Task: estimate the GGA-PBEsol result for HfNb5Pd2 (space group Immm) ((100) biaxial strain, ε∥ = +2%, ε⊥ = 0).
Answer: lowest optical-branch frequency at the BZ center (negative for an imaginary mode) 53.68 1/cm

Q: What does PET-OMat-S (machine-learned potential) give for V2GaC (space group R3m)?
A: The lowest optical-branch frequency at the BZ center (negative for an imaginary mode) is 128.2 1/cm.

Q: What does HSE give for L12 Mn3Ge (uniaxial strain ∥ [001]: -1.2%) (remark: doubtful)?
A: The lowest optical-branch frequency at the BZ center (negative for an imaginary mode) is 151.0 1/cm.

Task: estimate the GGA-PBEsol result for In2MnZnF6 (space group Fm-3m) ((110) biaxial strain, ε∥ = +2%, ε⊥ = 0).
Answer: lowest optical-branch frequency at the BZ center (negative for an imaginary mode) -36.87 1/cm

Task: estimate the PET-MAD-S 1.6 (machine-learned potential) result for CaInO6I (space group P312).
Answer: lowest optical-branch frequency at the BZ center (negative for an imaginary mode) 98.22 1/cm

Q: What does PET-OMat-S (machine-learned potential) give for TiMoRu6 (space group P4/mmm)?
A: The lowest optical-branch frequency at the BZ center (negative for an imaginary mode) is 112.6 1/cm.

Q: What does PET-OMat-S (machine-learned potential) give for Ru4Al3Ge (space group P4/mmm)?
A: The lowest optical-branch frequency at the BZ center (negative for an imaginary mode) is 69.68 1/cm.

Task: estimate the SevenNet-l3i5 (machine-learned potential) result for ZnIrH6 (space group R-3) (remark: doubtful: it relaxed to a cell whose proportions differ from the given one's by over 8%).
Answer: lowest optical-branch frequency at the BZ center (negative for an imaginary mode) 32.23 1/cm

In experiments on unstrained SrF2 (cubic, Fm-3m), the thermal conductivity is 8.3 W/(m K) (single crystal, 300 K).
Task: estimate the GGA-PBEsol result for cubic strontium difluoride (sheared by +4.5% between the [001] and [110] axes).
Answer: lowest optical-branch frequency at the BZ center (negative for an imaginary mode) 199.7 1/cm, Tr(κL)/3 at 300 K 7.427 W m⁻¹ K⁻¹ and mean κ_lat of the monoisotopic crystal at T = 300 K 7.438 W m⁻¹ K⁻¹

Q: What does r²SCAN give for MnCo2Ge (space group Fm-3m) (+0.8% uniaxial strain along [111])?
A: The lowest optical-branch frequency at the BZ center (negative for an imaginary mode) is 214.6 1/cm.

Task: estimate the r2SCAN+D3(BJ) result for VMoS4 (space group Amm2) (in the WMoS4 lattice).
Answer: lowest optical-branch frequency at the BZ center (negative for an imaginary mode) 170.0 1/cm

Q: What does r²SCAN give for TiMnRhSn (space group F-43m) (in the TiMnCoSn lattice)?
A: The lowest optical-branch frequency at the BZ center (negative for an imaginary mode) is 243.7 1/cm.

Task: estimate the r²SCAN result for RbScHgBr6 (space group P312).
Answer: lowest optical-branch frequency at the BZ center (negative for an imaginary mode) 26.16 1/cm, mean high-frequency relative permittivity 3.340, n∞ (orientational average) 1.827 and birefringence (ne − no) -0.232

Q: What does optPBE-vdW give for TiWS2Te2 (space group P-6m2) (uniaxial strain ∥ [11-20]: +2%)?
A: The lowest optical-branch frequency at the BZ center (negative for an imaginary mode) is 24.78 1/cm.

Task: estimate the r²SCAN result for Ti4TaWAl6 (space group C2/m).
Answer: lowest optical-branch frequency at the BZ center (negative for an imaginary mode) 55.44 1/cm

Task: estimate the MACE-MPA-0 (machine-learned potential) result for TaAu3 (space group Pmmn).
Answer: lowest optical-branch frequency at the BZ center (negative for an imaginary mode) 54.08 1/cm